{"formula": "Cs3Hg2SnBr9", "sg": "P-3m1", "xc": "r²SCAN+rVV10", "reflection dip wavelength λ_dip [nm]": 620, "reflectance at the dip [%]": 6}